DFT results

Crystal & Symmetry & Method & Result \\
\hline
orthorhombic ordered Mg$_{0.5}$Hg$_{0.5}$Te & #31 & r²SCAN & powder d$_{eff}$ 87.0 pm/V; max. d$_{SHG}$ (all polarizations parallel) 136 pm/V; Miller's rule coefficient Δ 0.272 pm/V \\
cubic Zr$_{3}$SnO$_{8}$ & #215 & r²SCAN & powder d$_{eff}$ 3.89 pm/V; max. d$_{SHG}$ (all polarizations parallel) 5.32 pm/V; index of refraction 2.237; Miller's rule coefficient Δ 0.061 pm/V \\
triclinic bikitaite (LiAlSi$_{2}$O$_{6}$·H$_{2}$O) & - & r²SCAN & powder d$_{eff}$ 0.19 pm/V; max. d$_{SHG}$ (all polarizations parallel) 0.42 pm/V; Miller's rule coefficient Δ 0.086 pm/V \\
hexagonal Cd(OH)Cl & #186 & r²SCAN & powder d$_{eff}$ 1.52 pm/V; max. d$_{SHG}$ (all polarizations parallel) 3.66 pm/V; Miller's rule coefficient Δ 0.111 pm/V \\
cubic Y$_{3}$Bi$_{5}$O$_{12}$ & #217 & r²SCAN & powder d$_{eff}$ 3.23 pm/V; max. d$_{SHG}$ (all polarizations parallel) 4.41 pm/V; index of refraction 2.205; Miller's rule coefficient Δ 0.056 pm/V \\
wurtzite CdS & #186 & r²SCAN & powder d$_{eff}$ 7.19 pm/V; max. d$_{SHG}$ (all polarizations parallel) 12.9 pm/V; Miller's rule coefficient Δ 0.085 pm/V \\
tetragonal ZnInAlS$_{4}$ & #82 & r²SCAN & powder d$_{eff}$ 9.35 pm/V; max. d$_{SHG}$ (all polarizations parallel) 12.8 pm/V; Miller's rule coefficient Δ 0.134 pm/V \\
monoclinic C$_{6}$H$_{6}$CaCl$_{2}$N$_{2}$O & #7 & r²SCAN & powder d$_{eff}$ 0.66 pm/V; max. d$_{SHG}$ (all polarizations parallel) 1.53 pm/V; Miller's rule coefficient Δ 0.148 pm/V \\
Ca4BiPO & I4mm & r²SCAN & powder d$_{eff}$ 3.62 pm/V; max. d$_{SHG}$ (all polarizations parallel) 7.72 pm/V; Miller's rule coefficient Δ 0.013 pm/V \\
lisiguangite (BiCuPtS$_{3}$) & - & r²SCAN & powder d$_{eff}$ 95.8 pm/V; max. d$_{SHG}$ (all polarizations parallel) 131 pm/V; Miller's rule coefficient Δ 0.022 pm/V \\
triclinic ordered CaTiGe$_{0.25}$Si$_{0.75}$O$_{5}$ & #1 & r²SCAN & powder d$_{eff}$ 1.66 pm/V; max. d$_{SHG}$ (all polarizations parallel) 3.44 pm/V; Miller's rule coefficient Δ 0.053 pm/V \\
rhombohedral ordered CdSe$_{0.25}$S$_{0.75}$ & #160 & r²SCAN & powder d$_{eff}$ 15.1 pm/V; max. d$_{SHG}$ (all polarizations parallel) 22.5 pm/V; Miller's rule coefficient Δ 0.140 pm/V \\
tetragonal Li$_{8}$N$_{2}$Se & #109 & r²SCAN & powder d$_{eff}$ 1.84 pm/V; max. d$_{SHG}$ (all polarizations parallel) 4.41 pm/V; Miller's rule coefficient Δ 0.029 pm/V \\
orthorhombic SrLaAl$_{3}$O$_{7}$ & #35 & r²SCAN & powder d$_{eff}$ 0.14 pm/V; max. d$_{SHG}$ (all polarizations parallel) 0.19 pm/V; Miller's rule coefficient Δ 0.015 pm/V \\
orthorhombic KNaGeO$_{3}$ & #33 & r²SCAN & powder d$_{eff}$ 0.32 pm/V; max. d$_{SHG}$ (all polarizations parallel) 0.56 pm/V; Miller's rule coefficient Δ 0.066 pm/V \\
monoclinic NaCaBe$_{2}$(BO$_{3}$)$_{2}$F & #9 & r²SCAN & powder d$_{eff}$ 0.35 pm/V; max. d$_{SHG}$ (all polarizations parallel) 0.67 pm/V; Miller's rule coefficient Δ 0.092 pm/V \\
monoclinic CuGaTeS & #9 & r²SCAN & powder d$_{eff}$ 73.8 pm/V; max. d$_{SHG}$ (all polarizations parallel) 127 pm/V; Miller's rule coefficient Δ 0.111 pm/V \\
zinc-blende BeS & F-43m & r²SCAN & powder d$_{eff}$ 2.26 pm/V; max. d$_{SHG}$ (all polarizations parallel) 3.09 pm/V; index of refraction 2.222; Miller's rule coefficient Δ 0.037 pm/V \\
tetragonal Nb$_{2}$RuPdSn$_{2}$ & #122 & r²SCAN & powder d$_{eff}$ 188 pm/V; max. d$_{SHG}$ (all polarizations parallel) 257 pm/V; Miller's rule coefficient Δ 0.015 pm/V \\
YAs3O9 & Cc & r²SCAN & powder d$_{eff}$ 1.13 pm/V; max. d$_{SHG}$ (all polarizations parallel) 1.89 pm/V; Miller's rule coefficient Δ 0.204 pm/V \\
Zn4SeS3 & R3m & r²SCAN & powder d$_{eff}$ 10.3 pm/V; max. d$_{SHG}$ (all polarizations parallel) 14.6 pm/V; Miller's rule coefficient Δ 0.101 pm/V \\
Rb3VO(CO3)(O2)2 & Cm & r²SCAN & powder d$_{eff}$ 2.08 pm/V; max. d$_{SHG}$ (all polarizations parallel) 4.67 pm/V; Miller's rule coefficient Δ 0.561 pm/V \\
orthorhombic AgAu$_{2}$PS$_{4}$ & #23 & r²SCAN & powder d$_{eff}$ 16.8 pm/V; max. d$_{SHG}$ (all polarizations parallel) 23.0 pm/V; Miller's rule coefficient Δ 0.084 pm/V \\
BaCa3Si10O6N12 & P1 & r²SCAN & powder d$_{eff}$ 1.17 pm/V; max. d$_{SHG}$ (all polarizations parallel) 2.31 pm/V; Miller's rule coefficient Δ 0.062 pm/V \\